First-principles data

At the r2SCAN+rVV10 level, Al3H7S (P3m1, #156) shows an energy separation between the two highest valence bands of 0.26 eV.

At the r2SCAN level, Pd8Nb3Ti (Immm, #71) shows an average distance from Ti to its 10 nearest neighbors of 2.755 Å.

According to r2SCAN, Y2CoAl3 (R-3m) has a reflectance (λ = 450 nm) of 49 %, a reflectance (λ = 550 nm) of 52 %, a reflectance (λ = 633 nm) of 56 % and a reflectance (λ = 650 nm) of 57 %.

According to PBEsol, Al4Sb3N (Cm) (remark: doubtful: the cell and its end members may not have kept one structure) has a formation energy referenced to the P63mc phases of AlN and AlSb of 360.7 meV atom⁻¹.

According to r2SCAN, the Bi_Sn^{0} defect in BiSnAu (F-43m, #216) (24-atom host supercell) has a mean outward relaxation of the nearest neighbours around the defect of 0.067 Å and a maximum displacement of a host atom from its unrelaxed position of 0.067 Å.

According to r2SCAN with HSE06's shift, amorphous Si55K30B15 oxide (remark: a learned potential made the glass) has a calculated Tauc band gap of 6.37 eV and a real part of the refractive index at 633 nm of 1.495.

According to r2SCAN, AuAg2La6 (P-3m1, #164) (remark: metallic, and in good metals electrons carry most of the heat) has a bulk-to-shear modulus ratio of 2.80, a speed of longitudinal sound waves of 2.94 km/s, a speed of sound (transverse waves) of 1.45 km/s, an average sound velocity of 1.63 km/s, a θ_Debye of 155 K and a κph,min of 0.33 W/m·K.

At the r2SCAN level, V2PtCaO8 (P-3m1, #164) shows an E above hull of 82 meV atom⁻¹, a cohesive energy of 5.51 eV/atom, a ρ_calc of 4.59 g/cm³ and a formation energy with SOC of -2.197 eV/atom.

According to r2SCAN + SOC, C19H11Cl2MnN3 (P-1, #2) has an anisotropy constant K of 0.056 MJ/m³, an E_MAE of 0.14 meV per magnetic atom and a magnetic polarization J (spin only) of 0.15 T.

According to HSE06, AuPdSb4 (P4/mmm, #123) (remark: doubtful: it includes the strain energy of another functional's geometry) has a ΔEf of -0.12 eV/atom.

At the r2SCAN level, an In4Zn12MgLi12Ge16(100) slab (I-43m, #217) shows an E_surf of 0.55 J m-2.

At the PBEsol level, Zn5MgO6 (P-3m1, #164) (ε_[0001] = -0.5%, uniaxial) (remark: doubtful) shows an ε∞ (isotropic average) of 4.972 and a polarization-averaged long-wavelength refractive index of 2.230.

According to LDA, Cu2RhAl3 (P4/mmm) (remark: doubtful: it includes the strain energy of another functional's geometry) has a ΔEf of -0.50 eV/atom.

At the HSE06 level, substitutional vanadium on the In site in InNb3 (Pm-3n, #223) (12.5% V-doped) shows a near-Fermi-level density of states (DOS, window half-width ≈ 0.4 eV) of 0.910 states/eV per atom.

According to r2SCAN+U shifted to the HSE06 gap, trivanadium pentoxide (P2/c, #13) has a calculated absorption edge offset above Eg of 0.19 eV, an energy at which direct absorption first reaches 10 per micrometre of 2.00 eV, a 589 nm absorption coefficient due to k-conserving transitions of 17 per μm and a theoretical maximum power conversion efficiency of a 0.5 μm thick solar cell from direct absorption of 22.8 %.

At the r2SCAN+rVV10 level, Cu3VS3 (P2) shows a net spin moment of 0.00 Bohr magnetons per atom.

At the r2SCAN level, ScYO2Se (P2_1/m, #11) (300 K) shows a κph ∥ a of 4.9 W/m·K, a κ_lat (b axis) of 10 W/m·K and a c-axis phonon thermal conductivity kph of 7.2 W/m·K.

According to r2SCAN+U, Al5Fe3O12 (C2/m, #12) has an electron effective mass for density of states calculations of 14 m₀, an effective conduction band density of states (300 K) of 1.3e+21 per cm³, an E(next same-spin CB) − E(lowest CB) of 0.00 eV, an effective mass of holes of 21 m₀, a valence band DOS mass of 13 m₀ and a NV (300 K) of 1.2e+21 per cm³.

At the r2SCAN level, Sc2PdAl3 (R-3m) shows a bulk modulus of 110 GPa.

At the HSE06 level, PtCo2Nb (Fm-3m, #225) shows a near-Fermi-level density of states (DOS, window half-width ≈ 0.2 eV) of 0.387 states/eV per atom, a spin polarization near the Fermi level of 22.80 % and a maximum spin magnetic moment on a single atom of 2.048 μ_B.

According to r2SCAN+rVV10, a-AlScOxNy (Al:Sc = 90:10, O:N = 73:27) (remark: a learned potential made the glass) has a 300 K min. thermal conductivity (Cahill-Pohl) of 1.4 W/m·K, a Cahill–Pohl κ_min in the high-temperature limit of 2.0 W/m·K, a longitudinal sound velocity of 8.33 km/s and a shear wave speed of 4.57 km/s.

According to r2SCAN, HfCr2 (Fd-3m) has a near-Fermi-level density of states (DOS, window half-width ≈ 0.4 eV) of 0.634 states/eV per atom, a Voigt–Reuss–Hill shear modulus of 71.58 GPa, a Young's modulus E in the Hill approximation of 192.1 GPa, a stiffness matrix element C11 of 288.8 GPa, a stiffness matrix element C12 of 159.2 GPa and a stiffness matrix element C44 of 76.50 GPa.

According to r2SCAN+rVV10, amorphous Si93Mg7 oxynitride with 40% N (remark: a learned potential made the glass) has a volumetric mass density of 2.645 g/cm³, an elastic modulus of 129.938 GPa, an average cation CN of 4.013, a bond length (mean) of 1.711 Å and a formation energy E_f of -2.099 eV/atom.

At the r2SCAN level, GeIrO4 (Cmmm) shows a fraction of incident sunlight absorbed by an opaque specimen of 78 %, a VLT (10 nm film) of 90 % and an avg. Im ε_inter for λ from 800 to 2500 nm of 7.5.

According to r2SCAN+U, Ni2AgF6 (P-1, #2) has a second-order elastic constant C11 of 54.0 GPa, a second-order elastic constant C12 of 43.7 GPa, a second-order elastic constant C13 of 46.8 GPa, a second-order elastic constant C22 of 138 GPa, a second-order elastic constant C23 of 67.3 GPa and a second-order elastic constant C33 of 126 GPa.

According to r2SCAN, CuPtSr (Imma, #74) has a ρλ along the worst axis of 27.8 ×10⁻¹⁶ Ω m².

According to r2SCAN, ThCe5N6 (C2/m, #12) has a D(EF) with spin-orbit interaction of 0.82 per eV per atom.

According to r2SCAN+U shifted to the HSE06 gap, tetratitanium heptoxide (C2/m, #12) has a long-wavelength limit of the optical refractive index n∞ of 2.12, an optical dielectric constant of 4.48, an index of refraction n for 589 nm light of 2.27, a long-wavelength Δn of 0.023, a Δn at 589 nm of 0.119 and an energy at which direct absorption first reaches 1 per micrometre of 2.36 eV.

At the r2SCAN level, NiRhIr (I4mm) shows a principal EFG component Vzz at the Ni site of 2.81 ×10²¹ V/m², an electric field gradient asymmetry η at the nickel nucleus of 0.00, a magnitude of the Ni quadrupole coupling constant of 11.0 MHz and a maximum nickel nuclear quadrupole resonance (NQR) frequency of 5.51 MHz.

At the r2SCAN level, the (101) surface of Sc3Ag4 (I4/mmm) (ending in Sc over Ag and Sc and, on the other side, ending in Ag over Sc) shows an average surface formation energy of 1.47 J m-2 and a mean direction-averaged surface stress (tensile positive) of 1.3 N/m.

According to BEEF-vdW, full-Heusler Fe2TiSi has a lowest optical phonon frequency at Γ (imaginary shown as negative) of 297.9 cm⁻¹.

According to r2SCAN + SOC, In4NbTi5 (P4/mmm, #123) has an orbital moment μL of Nb for spins parallel to the c axis of -0.003 μ_B and a m_orb(Nb) for M ∥ a of -0.002 μ_B.